First-principles data

CsLi2P (space group Pmmn) by PET-OMat-S (machine-learned potential) => cell volume 203.5 Å³, number of formula units Z 2
AsGa2InP2 (space group Imm2) by GFN1-xTB (tight binding) => unit cell volume 284.9 Å³, number of atoms in the cell 12